Calculated properties

According to DFT (r2SCAN), tetragonal TaNi7As2 (I4/mmm, no. 139) has a Ta 5d electron count per atom (filled states) of 4.1, a Ta 5d-band center vs. EF (occupied states) of -3.93 eV, a Ni 3d electron count per atom (filled states) of 8.8, a Ni 3d-band center vs. EF (occupied states) of -2.60 eV, an As 4s electron count per atom (filled states) of 1.6 and an As 4s-band center vs. EF (occupied states) of -12.84 eV.
According to r2SCAN+rVV10, trigonal SrMg2Bi2 (P-3m1, no. 164) has a Bi 6s electron count per atom (filled states) of 1.8, a DOS-weighted average of E − E_VBM over occupied Bi 6s states of -10.50 eV, a Bi 6p electron count per atom (filled states) of 4.9 and a DOS-weighted average of E − E_VBM over occupied Bi 6p states of -1.92 eV.
At the DFT (r2SCAN) level, rhombohedral GdNi3 (R-3m, no. 166) shows a resistivity–mean free path product along the worst axis of 19.3 ×10⁻¹⁶ Ω m² and a current spin polarisation P of -8 %.
At the DFT (r2SCAN) level, monoclinic Cu2MgSiSeS3 (Cm, no. 8) shows an elastic modulus c46 of -0.3 GPa.
According to r2SCAN with hybrid band edges, the GaN–P0.7Lu0.3O2.2 interface (remark: a learned potential made the glass) has a valence band offset (VBO, barrier for holes) of 1.796 eV.
At the r2SCAN+U level, monoclinic Ag2NiRhF8 (P2/m, no. 10) shows an average volume per atom of 13.8 Å³ per atom.
According to r2SCAN+rVV10, I-42d SiO2(100) on Fm-3m SnF3(110) has a shortest interatomic distance across the interface of 1.58 Å.
According to hybrid DFT (HSE06), LaAs2P (Pm) has a theoretical bandgap energy of 0.00 eV.
According to DFT (r2SCAN), Nd2Ni7P4 (Pmn21) has an unscreened free-carrier plasma energy ħω_p of 2.03 eV, a minimum unscreened ħω_p over polarizations of 1.70 eV, a first (lowest) plasmon energy of 17.66 eV, a −ε1/ε2 at 633 nm of 0.03, a solar-weighted absorptance of an optically thick sample of 47 % and a visible light transmission (VLT) through a 10 nm film of 34 %.
According to DFT (r2SCAN), monoclinic Sr2BN2I (P21/m, no. 11) (at 600 K) has a phonon frequency below which 50% of the heat is carried for a grain size of 100 nm of 48 cm⁻¹.
At the r2SCANh level, NiVO4 (C2/m) shows an average volume per atom of 10.9 Å³ per atom.
At the r2SCAN, with independent particles level, orthorhombic AuSi2 (Pbca, no. 61) shows an extinction coefficient k of the film at 365 nm of 3.88 and a Re(ñ) of the film at 365 nm of 2.97.
According to DFT (r2SCAN), monoclinic ZnSc6Se5 (C2/m, no. 12) has a main component Vzz of the EFG tensor at Zn of 0.41 ×10²¹ V/m², an asymmetry parameter of the electric field gradient at Zn of 0.74, a modulus of the zinc nuclear quadrupole coupling e²Qq/h of 1.21 MHz and a maximum zinc nuclear quadrupole resonance (NQR) frequency of 0.334 MHz.
According to r2SCAN+rVV10, trigonal TlAgBaCl6 (P312, no. 149) has a nearest-neighbour Tl–Cl distance of 2.61 Å, a nearest-neighbour Ag–Cl distance of 2.72 Å and a nearest-neighbour Ba–Cl distance of 3.07 Å.
At the DFT (r2SCAN) level, hexagonal CaGa2 (P63/mmc, no. 194) shows a plasma frequency ωp of 1.9 eV, a Fermi velocity vF (rms) of 0.59 ×10⁶ m/s, an electron–phonon coupling-weighted log-average phonon energy ħω_log of 16 meV, a coupling-weighted RMS phonon energy of 19 meV, a λ⟨ω²⟩ of 34 meV² and a λ-weighted median phonon energy of 17 meV.
According to r2SCAN+rVV10, monoclinic CsH2Br3 (C2/c, no. 15) has an avg. Bader vol. (Cs) of 38.3 Å³, an avg. Bader vol. (H) of 4.2 Å³ and an avg. Bader vol. (Br) of 38.7 Å³.